Simulation summary

Formula  Space group  Case  Theory  Result
HgCd<sub>2</sub>Se<sub>2</sub>S  Cmc2<sub>1</sub>, No. 36  point defect Ni<sub>Cd</sub>  r2SCAN+rVV10 with HSE06 band edges  number of unpaired electrons (q = +1) 3; number of unpaired electrons (q = 0) 2
barium calcium tungsten oxide  I4/m, No. 87  hole carriers  r2SCAN + SOC  S (900 K, doping 1e+18 cm⁻³) 875 μV K⁻¹; S (900 K, doping 1e+19 cm⁻³) 677 μV K⁻¹; S (900 K, doping 1e+20 cm⁻³) 479 μV K⁻¹; S (900 K, doping 1e+21 cm⁻³) 280 μV K⁻¹
Eu<sub>2</sub>Sc<sub>2</sub>Ge<sub>2</sub>O  I4/mmm, No. 139  -  r²SCAN  magnetization M 2.0 μB per atom
CuAl<sub>3</sub>As<sub>2</sub>Se<sub>2</sub>  P-4m2, No. 115  -  r²SCAN  magnitude of the As quadrupole coupling constant 4.81 MHz; highest-frequency As NQR line 2.68 MHz; Se-site V<sub>zz</sub> -12.2 ×10²¹ V/m²; η of the EFG at Se 0.94
Hf<sub>2</sub>NiAs  P2<sub>1</sub>/m, No. 11  -  r²SCAN  compression modulus 162 GPa
Ba2Zn4Ga3Ge  P-4m2  -  r²SCAN  imaginary part of the interband dielectric function at 0.5 eV 69; imaginary part of the interband dielectric function at 0.75 eV 35; imaginary part of the interband dielectric function at 1 eV 24; imaginary part of the interband dielectric function at 1.25 eV 19; imaginary part of the interband dielectric function at 1.5 eV 18; imaginary part of the interband dielectric function at 2 eV 17
HfMnAu<sub>6</sub>  C2/m, No. 12  -  r²SCAN  atomic volume 18 Å³ per atom
Mg<sub>5</sub>Rh<sub>4</sub>Bi  P4/mmm, No. 123  -  r²SCAN  average net Bader charge per Mg atom 1.57 e; average net Bader charge per Rh atom -1.77 e; average net Bader charge per Bi atom -0.74 e
BaCu(CO<sub>3</sub>)F<sub>2</sub>  P6<sub>3</sub>/m, No. 176  -  r²SCAN  ∂E<sub>g</sub>/∂p -1.1 meV/GPa; calculated band gap volume deformation potential 0.08 eV; calculated slope of the minimum direct gap vs. ln(V/V<sub>0</sub>) -0.11 eV; log-log slope of magnetic moment versus volume 0.00; bulk modulus 71.1 GPa
AlGePo  R-3m, No. 166  -  HSE06  calculated minimum direct band gap 0.75 eV; calculated band gap including spin-orbit coupling 0.45 eV; ρ<sub>calc</sub> 5.52 g/cm³; signed distance to the hull of all other phases (positive above) -14 meV/atom
CdIn<sub>3</sub>GeN<sub>5</sub>  C222<sub>1</sub>, No. 20  -  r²SCAN  calculated band gap 0.3 eV
La<sub>13</sub>Gd<sub>3</sub>O<sub>24</sub>  C2, No. 5  -  r2SCAN shifted to the HSE06 gap  static refractive index n(0) 1.95; high-frequency dielectric constant 3.79; 589 nm refractive index 1.98; birefringence in the long-wavelength limit 0.003; Δn at 589 nm 0.003; Abbe number V<sub>d</sub> 37